First-principles data

Formula; Space group; System; Functional; Electron work function [eV]
orthorhombic Ba2CuGeSi2; Fmmm, No. 69; (011) surface plane; r2SCAN meta-GGA; 2.1